{"compound": "Cs3Pb2I3Br4", "space_group": "Immm", "method": "r²SCAN+rVV10", "normalized first moment of the occupied I 5p projected density of states about the VBM [eV]": -1.79, "Br 4p electron count per atom (filled states)": 5.6, "normalized first moment of the occupied Br 4p projected density of states about the VBM [eV]": -2.07}
{"compound": "NaCuIn2Te4", "space_group": "I-4", "method": "r²SCAN+rVV10", "normalized first moment of the occupied Te 5s projected density of states about the VBM [eV]": -10.96, "Te 5p electron count per atom (filled states)": 4.6, "normalized first moment of the occupied Te 5p projected density of states about the VBM [eV]": -2.35}
{"compound": "RbNaHfTe3", "space_group": "C2/c", "method": "r²SCAN+rVV10", "normalized first moment of the occupied Te 5p projected density of states about the VBM [eV]": -1.95}
{"compound": "Na2Cu2ThS4", "space_group": "C2/m", "method": "r2SCAN", "normalized first moment of the occupied S 3p projected density of states about the VBM [eV]": -3.30}
{"compound": "K2ScCrSe4", "space_group": "P2/m", "method": "r²SCAN+rVV10", "normalized first moment of the occupied Se 4p projected density of states about the VBM [eV]": -2.20}
{"compound": "La2Ag2As3", "space_group": "C2/m", "method": "r2SCAN", "normalized first moment of the occupied As 4s projected density of states about the VBM [eV]": -10.67, "As 4p electron count per atom (filled states)": 3.8, "normalized first moment of the occupied As 4p projected density of states about the VBM [eV]": -2.61}
{"compound": "CdInAsS", "space_group": "R3m", "method": "r²SCAN+rVV10", "normalized first moment of the occupied As 4s projected density of states about the VBM [eV]": -10.40, "As 4p electron count per atom (filled states)": 4.0, "normalized first moment of the occupied As 4p projected density of states about the VBM [eV]": -2.20, "S 3p electron count per atom (filled states)": 5.0, "normalized first moment of the occupied S 3p projected density of states about the VBM [eV]": -3.05}
{"compound": "BiCuPdS3", "space_group": "P212121", "method": "r2SCAN", "normalized first moment of the occupied Pd 4d projected density of states about the VBM [eV]": -3.16, "S 3p electron count per atom (filled states)": 4.6, "normalized first moment of the occupied S 3p projected density of states about the VBM [eV]": -3.64}
{"compound": "BaErAgSe3", "space_group": "Cmcm", "method": "r²SCAN+rVV10", "normalized first moment of the occupied Se 4p projected density of states about the VBM [eV]": -2.34}
{"compound": "K2PuI4Br2", "space_group": "C2/m", "method": "r²SCAN+U", "normalized first moment of the occupied I 5p projected density of states about the VBM [eV]": -1.19, "Br 4p electron count per atom (filled states)": 5.4, "normalized first moment of the occupied Br 4p projected density of states about the VBM [eV]": -1.80}
{"compound": "Rb2CaThTe4", "space_group": "P2/m", "method": "r²SCAN+rVV10", "normalized first moment of the occupied Te 5s projected density of states about the VBM [eV]": -9.67, "Te 5p electron count per atom (filled states)": 4.9, "normalized first moment of the occupied Te 5p projected density of states about the VBM [eV]": -1.28}
{"compound": "Ba2TeS4", "space_group": "P21/m", "method": "r²SCAN+rVV10", "normalized first moment of the occupied S 3p projected density of states about the VBM [eV]": -1.82}
{"compound": "SrAg2ThBr8", "space_group": "P-1", "method": "r²SCAN+rVV10", "normalized first moment of the occupied Br 4p projected density of states about the VBM [eV]": -2.28}
{"compound": "Cs3LiNp3Se8", "space_group": "R-3m", "method": "r²SCAN+rVV10", "normalized first moment of the occupied Se 4p projected density of states about the VBM [eV]": -1.70}
{"compound": "Tl6SeI2Br2", "space_group": "C2/m", "method": "r²SCAN+rVV10", "normalized first moment of the occupied I 5p projected density of states about the VBM [eV]": -1.98, "Br 4p electron count per atom (filled states)": 5.3, "normalized first moment of the occupied Br 4p projected density of states about the VBM [eV]": -2.41}
{"compound": "Na2LiGaAs2", "space_group": "Cmce", "method": "r2SCAN", "normalized first moment of the occupied As 4p projected density of states about the VBM [eV]": -1.97}
{"compound": "Rb2SnAs2", "space_group": "Ibam", "method": "r²SCAN+rVV10", "normalized first moment of the occupied As 4s projected density of states about the VBM [eV]": -9.69, "As 4p electron count per atom (filled states)": 4.1, "normalized first moment of the occupied As 4p projected density of states about the VBM [eV]": -1.53}
{"compound": "K2AgNbS4", "space_group": "Fddd", "method": "r²SCAN+rVV10", "normalized first moment of the occupied S 3p projected density of states about the VBM [eV]": -2.43}
{"compound": "KTl2BiBr6", "space_group": "R3", "method": "r²SCAN+rVV10", "normalized first moment of the occupied Bi 6s projected density of states about the VBM [eV]": -9.29, "Bi 6p electron count per atom (filled states)": 2.0, "Br 4p electron count per atom (filled states)": 5.4, "normalized first moment of the occupied Br 4p projected density of states about the VBM [eV]": -1.36}
{"compound": "BaYMnSe4", "space_group": "P-1", "method": "r²SCAN+rVV10", "normalized first moment of the occupied Se 4p projected density of states about the VBM [eV]": -2.34}
{"compound": "Cs5Am2S4ICl8", "space_group": "Immm", "method": "r²SCAN+rVV10", "normalized first moment of the occupied S 3p projected density of states about the VBM [eV]": -2.92, "I 5p electron count per atom (filled states)": 5.7, "normalized first moment of the occupied I 5p projected density of states about the VBM [eV]": -0.64, "Cl 3p electron count per atom (filled states)": 5.5, "normalized first moment of the occupied Cl 3p projected density of states about the VBM [eV]": -2.11}
{"compound": "Ba2SnS4", "space_group": "P21/m", "method": "r²SCAN+rVV10", "normalized first moment of the occupied S 3p projected density of states about the VBM [eV]": -1.68}
{"compound": "Cs3GeAsSe5", "space_group": "P2_1/c", "method": "r²SCAN+rVV10", "normalized first moment of the occupied As 4s projected density of states about the VBM [eV]": -10.27, "As 4p electron count per atom (filled states)": 2.9, "Se 4p electron count per atom (filled states)": 4.7, "normalized first moment of the occupied Se 4p projected density of states about the VBM [eV]": -1.48}
{"compound": "La6CrSn2S14", "space_group": "P1", "method": "r2SCAN", "normalized first moment of the occupied Sn 5s projected density of states about the VBM [eV]": -9.67, "Sn 5p electron count per atom (filled states)": 1.9, "S 3p electron count per atom (filled states)": 4.6, "normalized first moment of the occupied S 3p projected density of states about the VBM [eV]": -3.37}